{"compound": "Sc2Co", "space_group": "I4/mcm, #140", "method": "PBE", "total magnetic moment per formula unit [μB]": 0.00}
{"compound": "LaPaO4", "space_group": "I4_1/amd, #141", "method": "r2SCAN+rVV10", "total magnetic moment [μB/formula unit]": 0.00}
{"compound": "Cr2FeCo9N3", "space_group": "P-3m1", "method": "HSE06", "remark": "another spin order may be lower", "magnetic moment per formula unit [μB]": 25.46}
{"compound": "Ca2PtInGaAs3", "space_group": "P-6m2, #187", "method": "r2SCAN+rVV10", "magnetic moment per formula unit [μB]": 0.00}
{"compound": "YU3Bi4", "space_group": "Pm-3m, #221", "method": "HSE06", "remark": "another spin order may be lower", "total magnetic moment [μB/formula unit]": 8.97}
{"compound": "Ni2In-type SrF2", "space_group": "P63/mmc", "method": "r2SCAN0", "net magnetic moment [μB/formula unit]": 0.00}
{"compound": "Rh2HfIn", "space_group": "I4/mmm", "method": "r2SCAN", "net magnetic moment [μB per formula unit]": 0.00}
{"compound": "SbFeO3", "space_group": "R3m, #160", "method": "r2SCAN+rVV10", "magnetic moment [μB/formula unit]": 0.00}
{"compound": "SnAs", "space_group": "C2/m", "method": "r2SCAN+rVV10", "total magnetic moment [μB per formula unit]": 0.00}
{"compound": "NbV2O6", "space_group": "P-3m1, #164", "method": "PBE+U", "remark": "another spin order may be lower", "magnetic moment [μB/formula unit]": 3.00}
{"compound": "BaMnO2", "space_group": "C2/c", "method": "r2SCAN+U", "total magnetic moment [μB per formula unit]": 0.00}
{"compound": "Fe5B6", "space_group": "Cmmm, #65", "method": "r2SCAN", "total spin moment [μB/formula unit]": 9.09}
{"compound": "MgO", "space_group": "Fm-3m", "method": "r2SCAN+rVV10", "net magnetic moment [μB per formula unit]": 0.00}
{"compound": "Y3FeO6", "space_group": "Cmc21", "method": "r2SCAN", "total spin moment [μB per formula unit]": 5.0}
{"compound": "Mo4C", "space_group": "Pmn21", "method": "r2SCAN", "magnetic moment [μB/formula unit]": 0.00}
{"compound": "Ni3AgAs3", "space_group": "C2/m", "method": "r2SCAN+rVV10", "magnetic moment [μB/formula unit]": 0.00}
{"compound": "ScIrTe", "space_group": "Pnma", "method": "r2SCAN+rVV10", "total magnetic moment [μB per formula unit]": 0.00}
{"compound": "RuPdBe2", "space_group": "Pmma, #51", "method": "PBEsol", "net magnetic moment [μB/formula unit]": 0.00}
{"compound": "FeNi4Sn4", "space_group": "P6_3/mmc, #194", "method": "r2SCAN", "magnetic moment [μB per formula unit]": 0.00}
{"compound": "YZrO2N", "space_group": "Ibca, #73", "method": "r2SCAN", "net magnetic moment [μB/formula unit]": 0.00}
{"compound": "Mg3Al2Se6", "space_group": "R3", "method": "HSE06", "net magnetic moment [μB per formula unit]": 0.00}
{"compound": "Sc2ZrO5", "space_group": "C2/c, #15", "method": "r2SCAN", "total magnetic moment [μB per formula unit]": 0.00}
{"compound": "SrC2", "space_group": "C2/m", "method": "PBEsol", "net magnetic moment [μB/formula unit]": 0.00}
{"compound": "hexagonal pentatitanium trisilicide", "method": "r2SCAN", "total spin moment per formula unit [μB]": 0.00}
{"compound": "Tl9NdTe6", "space_group": "I4/m", "method": "r2SCAN+rVV10", "remark": "4f moments left out", "total spin moment [μB per formula unit]": 0.00}
{"compound": "CoAg2Cu", "space_group": "Pmm2, #25", "method": "PBE", "remark": "another spin order may be lower", "total spin moment [μB/formula unit]": 1.62}
{"compound": "RbVSbI6", "space_group": "P312", "method": "r2SCAN+U+rVV10", "net magnetisation per formula unit [Bohr magnetons]": 0.00}
{"compound": "LaCu2MnFeTc3O12", "space_group": "P1", "method": "r2SCAN+U+rVV10", "remark": "the magnetic order is undecided", "net magnetic moment [μB per formula unit]": 0.00}
{"compound": "Ba5NiAu", "space_group": "C2/c, #15", "method": "r2SCAN", "total magnetic moment per formula unit [μB]": 0.65}
{"compound": "CrPd3", "space_group": "I4/mmm, #139", "method": "rMS-RPBEl", "remark": "other calculations of this phase find no net moment", "total magnetic moment [μB/formula unit]": 3.19}
{"compound": "M-type gadolinium tantalate", "method": "r2SCAN", "magnetic moment [μB per formula unit]": 0.00}
{"compound": "V10Ge5C6", "space_group": "P-6m2, #187", "method": "r2SCAN", "magnetic moment [μB/formula unit]": 0.00}